{"formula": "F6 Hg1 Li1 Rb1", "sg": "No. 149", "xc": "DFT-r2SCAN", "magnetic moment [μ_B/atom]": 0.22}